MoWV2Ti2 in No. 12 | r2SCAN | unit-cell volume 189.3 Å³ | number of formula units Z 2 | volume per atom 15.78 Å³
Pb2Sr3O7 in No. 63 | PBEsol | volume of the unit cell (Z = 4) 741.6 Å³ | volume per atom 15.45 Å³